Compound & Space group & Theory & Mean Bader charge (Rb) [e] & Mean Bader charge (Zr) [e] & Mean Bader charge (As) [e] \\
\hline
rubidium zirconium arsenide (Rb2ZrAs2) & Ibam & r2SCAN+rVV10 & 0.77 & 1.69 & -1.61 \\